Simulation summary

formula & symmetry & theory & result \\
\hline
Ac$_2$BiO$_3$Br$_3$ & C2/m & r²SCAN & unit cell volume (Z = 4) 833.4 Å³ \\
HfSeTe & P3m1 & LDA & unit cell volume (3 atoms) 76.64 Å³; volume per atom 25.55 Å³ \\
LaYO3 & P3m1 & r²SCAN & unit cell volume (Z = 1) 74.94 Å³ \\
K$_2$BaHg$_2$Se$_4$ & C2/m & r2SCAN+rVV10 & unit cell volume (Z = 2) 560.7 Å³ \\
CsMgKTe$_2$ & C2/m & PBEsol & unit cell volume (Z = 4) 847.6 Å³ \\
GaAl$_2$N$_3$ & I-4m2 & PBE & unit cell volume (12 atoms) 132.2 Å³ \\
NbNiSi & Pnma & r²SCAN & unit cell volume (Z = 4) 160.7 Å³; volume per atom 13.39 Å³ \\
RuPb$_2$TaO$_6$ & Fm-3m & SevenNet-l3i5 (machine-learned potential) & unit cell volume 528.5 Å³; number of formula units Z 4 \\
Te$_2$As$_2$S & R-3m & r2SCAN+D4 & unit cell volume (hexagonal axes, 15 atoms) 384.9 Å³ \\
Ag$_2$GaO$_4$ & I4$_1$/a & r²SCAN & unit cell volume 322.2 Å³; number of atoms in the cell 28 \\
LuInAl$_2$O$_6$ & P-3m1 & HISS & unit cell volume 109.4 Å³; number of atoms in the cell 10 \\
InGa$_2$N$_3$ & Cmc2$_1$ & PBE & unit cell volume (24 atoms) 313.0 Å³; volume per atom 13.04 Å³ \\
dizinc titanate & Imma & r2SCANh & unit cell volume (Z = 4) 300.2 Å³; volume per atom 10.72 Å³ \\
Ga$_5$P$_2$As$_3$ & R3m & PBE & unit cell volume (hexagonal axes) 682.6 Å³; number of atoms in the cell 30 \\
Ge$_5$SiN$_8$ & I-4 & PBEsol & unit cell volume (28 atoms) 308.1 Å³; volume per atom 11.00 Å³ \\
CsKSbH & P3m1 & r²SCAN & unit cell volume (4 atoms) 154.5 Å³ \\